{"compound": "W₈Mo", "space_group": "I4/mmm", "method": "r2SCAN meta-GGA", "volume of the unit cell (18 atoms) [Å³]": 285.8}
{"compound": "HfZrO₄ (HZO)", "space_group": "Cmmm", "method": "DFT (PBEsol)", "volume of the conventional unit cell (12 atoms) [Å³]": 151.2}
{"compound": "MoGeSi", "space_group": "P21/m", "method": "DFT (PBE)", "unit cell volume [Å³]": 181.8, "number of atoms in the cell": 12}
{"compound": "LaEu4O5", "space_group": "I4/mmm", "method": "r2SCAN meta-GGA", "cell volume V [Å³]": 325.4, "number of formula units Z": 2}
{"compound": "Ti₆MoCo₅", "space_group": "Immm", "method": "MACE-MPA-0 (machine-learned potential)", "unit-cell volume [Å³]": 327.0, "number of atoms in the cell": 24}
{"compound": "Mg₃SnI₆Cl₂", "space_group": "P-3m1", "method": "r²SCAN+rVV10", "unit cell volume [Å³]": 401.6, "number of atoms in the cell": 12}
{"compound": "TaIrCo₂", "space_group": "P4/mmm", "method": "TPSS", "unit-cell volume [Å³]": 51.60, "number of atoms in the cell": 4}
{"compound": "RbK2MoSe4", "space_group": "I-42m", "method": "DFT (PBEsol)", "cell volume V [Å³]": 507.8, "number of formula units Z": 2}
{"compound": "Rh₂CoSe₆", "space_group": "C2/m", "method": "DFT (PBEsol)", "unit cell volume (18 atoms) [Å³]": 321.6, "volume per atom [Å³]": 17.87}
{"compound": "La₅Ni₆Al₉", "space_group": "R-3m", "method": "DFT (PBE)", "cell volume (hexagonal axes) [Å³]": 1198, "number of formula units Z": 3, "volume per atom [Å³]": 19.96}
{"compound": "GaAlAsBi", "space_group": "R3m", "method": "DFT (PBE)", "cell volume V (hexagonal axes, Z = 3) [Å³]": 341.5}
{"compound": "Sr₂AuAl", "space_group": "R3m", "method": "DFT (PBEsol)", "unit-cell volume (hexagonal axes, Z = 3) [Å³]": 414.1, "volume per atom [Å³]": 34.51}
{"compound": "Ba₃Lu₂OsO₉", "space_group": "P-3m1", "method": "r2SCAN meta-GGA", "volume of the conventional unit cell [Å³]": 222.8, "number of atoms in the cell": 15, "volume per atom [Å³]": 14.85}
{"compound": "Fe₂W Laves phase", "method": "DFT (PBE)", "remark": "doubtful", "volume of the conventional unit cell [Å³]": 146.7, "number of atoms in the cell": 12, "volume per atom [Å³]": 12.22}
{"compound": "Mo2TeO8", "space_group": "P-3m1", "method": "r²SCAN+D4", "unit cell volume (11 atoms) [Å³]": 176.0, "volume per atom [Å³]": 16.00}
{"compound": "3R-CuCNS", "method": "r2SCAN meta-GGA", "unit cell volume (hexagonal axes) [Å³]": 203.5, "number of atoms in the cell": 12, "volume per atom [Å³]": 16.96}
{"compound": "LaNiGe₂", "space_group": "Pnma", "method": "r2SCAN meta-GGA", "volume of the unit cell (Z = 4) [Å³]": 313.0}
{"compound": "FeVAs₂", "space_group": "Pmn2₁", "method": "MACE-MPA-0 (machine-learned potential)", "unit-cell volume (Z = 2) [Å³]": 116.4, "volume per atom [Å³]": 14.54}
{"compound": "TcBe₃", "space_group": "Pm-3m", "method": "DFT (PBE)", "cell volume (Z = 1) [Å³]": 38.52}
{"compound": "LuOF (lutetium oxyfluoride)", "space_group": "R-3m", "method": "DFT (PBEsol)", "cell volume (hexagonal axes) [Å³]": 226.6, "number of atoms in the cell": 18}
{"compound": "HgGaSbSe", "space_group": "R3m", "method": "r2SCAN meta-GGA", "unit cell volume (hexagonal axes) [Å³]": 350.1, "number of formula units Z": 3}
{"compound": "TaMoRu₃Ag₃", "space_group": "P-6m2", "method": "r2SCAN meta-GGA", "unit-cell volume [Å³]": 122.4, "number of atoms in the cell": 8, "volume per atom [Å³]": 15.30}
{"compound": "B2 LuZn", "space_group": "Pm-3m", "method": "r2SCAN meta-GGA", "cell volume (Z = 1) [Å³]": 41.38}
{"compound": "Sr₂CoSbO₆", "space_group": "I4/mmm", "method": "r²SCAN+U", "unit cell volume [Å³]": 248.0, "number of formula units Z": 2}
{"compound": "CuAu-ordered InGaP2", "space_group": "P-4m2", "method": "DFT (PBEsol)", "unit-cell volume [Å³]": 90.53, "number of formula units Z": 1, "volume per atom [Å³]": 22.63}
{"compound": "TiHf", "space_group": "Pmm2", "method": "PET-MAD-S 1.6 (machine-learned potential)", "cell volume V [Å³]": 119.2, "number of atoms in the cell": 6}
{"compound": "Ta₃Nb₅Co₈", "space_group": "Cm", "method": "DFT (PBEsol)", "unit cell volume [Å³]": 445.5, "number of formula units Z": 2, "volume per atom [Å³]": 13.92}
{"compound": "Rh₃Te₄", "space_group": "C2/m", "method": "r2SCAN meta-GGA", "unit cell volume [Å³]": 310.9, "number of atoms in the cell": 14, "volume per atom [Å³]": 22.21}
{"compound": "CrTi₆O₁₂", "space_group": "P-1", "method": "r²SCAN+U", "unit cell volume (Z = 2) [Å³]": 383.4, "volume per atom [Å³]": 10.09}
{"compound": "CdGe2O5", "space_group": "P-1", "method": "MACE-MPA-0 (machine-learned potential)", "remark": "doubtful", "unit cell volume (16 atoms) [Å³]": 190.0}
{"compound": "ZnO (zinc oxide)", "space_group": "P4₂/mmc", "method": "CHGNet 0.3.0 (machine-learned potential)", "conventional cell volume [Å³]": 49.40, "number of formula units Z": 2, "volume per atom [Å³]": 12.35}
{"compound": "HfTiN2", "space_group": "P4/mmm", "method": "r2SCAN meta-GGA", "volume of the unit cell [Å³]": 42.68, "number of atoms in the cell": 4}